r²SCAN run on LiAg2VS4 (lithium silver vanadium sulfide) (space group P-42m, tetragonal) finished: magnetic moment per formula unit = 0.00 μB
BEEF-vdW run on intermetallic PtCo5Al6 (space group Cmmm, orthorhombic) finished: magnetic moment per formula unit = 1.85 μB
GGA-PBE run on intermetallic Mg3Mn4Al2 (space group P-1, triclinic) (remark: another spin order may be lower) finished: net magnetic moment = 3.3 μB/formula unit
GGA-PBE run on Li2B2O (space group R-3m) finished: magnetic moment = 0.00 μB per formula unit
r²SCAN+rVV10 run on InAl2Cl5F2 (space group C2/m, monoclinic) finished: magnetic moment = 0.00 μB per formula unit
GGA-PBEsol run on intermetallic CeAu2Ga2 (space group I4/mmm, tetragonal) (remark: another spin order may be lower) finished: total magnetic moment = 0.81 μB per formula unit
r²SCAN+rVV10 run on Ag32Sn7MoSe32 (silver tin molybdenum selenide) (space group Cm, monoclinic) (remark: the magnetic order is undecided) finished: magnetic moment = 2.00 μB/formula unit
r²SCAN+rVV10 run on intermetallic Rh2CoPtAl4 (space group Cmmm, orthorhombic) (remark: another spin order may be lower) finished: magnetic moment per formula unit = 1.25 μB